We ran an optimally tuned hybrid (PBE-based, with a spin-orbit correction) on ThCr2Si2-type BaCu2S2 and found that its theoretical lowest direct band gap minus fundamental band gap from the optimally tuned hybrid is 0.00 eV.

We ran an optimally tuned hybrid (PBE-based, with a spin-orbit correction) on MgP4Si2Zn (C2) and found that its theoretical lowest direct band gap minus fundamental band gap from the optimally tuned hybrid is 0.00 eV.